monoclinic PbSn2Si in C2, no. 5 by PET-MAD-S 1.6 (machine-learned potential) → unit-cell volume (16 atoms) 519.0 Å³
Cs2CeSc2Se6 in C2/m by r²SCAN+rVV10 → unit-cell volume (22 atoms) 708.4 Å³
Ga3NPAs in P3m1 by PBE → unit-cell volume 111.6 Å³, number of formula units Z 1, volume per atom 18.61 Å³
SrCa3Mg6Ga2 in R3m by r2SCAN → unit-cell volume (hexagonal axes) 951.7 Å³, number of formula units Z 3
Ti2NbVO8 in Cmm2 by SevenNet-l3i5 (machine-learned potential) → unit-cell volume (24 atoms) 268.2 Å³
LaPbO in P4/nmm by TM → unit-cell volume 142.4 Å³, number of formula units Z 2
monoclinic In2Cu2MgS5 in Cc, no. 9 by PBEsol → unit-cell volume (40 atoms) 846.1 Å³, volume per atom 21.15 Å³
trigonal MoRe2TaP4 in P3m1, no. 156 by HSE06 → unit-cell volume (8 atoms) 114.5 Å³, volume per atom 14.31 Å³